compound	space group	case	method	formation energy per atom [eV atom⁻¹]
Nb0.25V0.75	Im-3m, #229	random solid solution	DFT (r2SCAN)	0.05